r2SCAN+D3(BJ) predicts that Ta2CSe2 [C2/m] has a conventional cell volume (Z = 2) of 172.8 Å³.

PBE+D3(BJ) predicts that Ga4AsP3 [P-43m] has a conventional cell volume of 168.3 Å³, a number of formula units Z of 1 and a volume per atom of 21.04 Å³.

MS2 gives Pd2GeSi [Fm-3m] a unit cell volume of 231.2 Å³ and a number of formula units Z of 4.

r2SCAN+U predicts that Mn3Fe2O2F8 [Pbcn] has a conventional cell volume of 714.0 Å³, a number of atoms in the cell of 60 and a volume per atom of 11.90 Å³.

PBE gives rock-salt ScBi [Fm-3m] a volume of the unit cell (8 atoms) of 221.5 Å³.

r2SCAN gives Sr2HgSn [Fm-3m] a unit cell volume (Z = 4) of 522.6 Å³.

r2SCAN predicts that SmPN2 [Pmmn] has a volume of the unit cell (Z = 2) of 133.2 Å³.

r2SCAN+SOC gives BiSnAg4 [F-43m] a unit cell volume (Z = 4) of 509.4 Å³ and a volume per atom of 21.23 Å³.

PBE predicts that HfTa2C2Si [P3m1] has a unit cell volume (Z = 1) of 82.18 Å³.

PET-OMAD-S (machine-learned potential) predicts that SnCu3 [P6_3/mmc] has a volume of the conventional unit cell (Z = 2) of 110.6 Å³ and a volume per atom of 13.83 Å³.

HSE06 gives AlCu2Ba [C2/m] a cell volume of 187.8 Å³ and a number of atoms in the cell of 8.

r2SCAN predicts that NbTiCSi [R3m] has a cell volume V (hexagonal axes, Z = 3) of 163.3 Å³ and a volume per atom of 13.61 Å³.

r2SCAN predicts that cubic double perovskite strontium magnesium tungstate has a unit cell volume of 495.2 Å³ and a number of formula units Z of 4.

r2SCAN gives GaRh2Hf [Immm] a unit cell volume of 122.3 Å³ and a number of formula units Z of 2.

r2SCAN gives Al7Ag [P-1] a unit cell volume of 129.6 Å³, a number of atoms in the cell of 8 and a volume per atom of 16.20 Å³.

r2SCAN+rVV10 predicts that SnBe2Ag2S5 [C2] has a unit cell volume of 770.8 Å³ and a number of atoms in the cell of 40.

SCAN+rVV10 gives BiAsSe3 [P2_1/m] a cell volume of 268.7 Å³, a number of formula units Z of 2 and a volume per atom of 26.87 Å³.

r2SCAN predicts that pyrochlore lanthanum hafnium oxide has a cell volume V of 1249 Å³ and a number of formula units Z of 8.

PET-OMat-S+D3(BJ) (machine-learned potential) predicts that MoWS2Se2 [P3m1] has a cell volume (6 atoms) of 111.6 Å³ and a volume per atom of 18.60 Å³.

r2SCAN+SOC gives Mo3TiZr2N6 [P312] a cell volume (12 atoms) of 127.9 Å³ and a volume per atom of 10.66 Å³.

r2SCAN gives PuCr2O7 [Cmc2_1] a unit-cell volume (40 atoms) of 468.4 Å³.

PBEsol predicts that AgCuS [Cmcm] has a cell volume of 211.4 Å³ and a number of formula units Z of 4.

mBEEF predicts that AlInBeSeS3 [P1] has a cell volume of 154.4 Å³ and a number of formula units Z of 1.

r2SCAN+U predicts that V2O3F [Cmcm] has a conventional cell volume of 506.9 Å³, a number of atoms in the cell of 48 and a volume per atom of 10.56 Å³.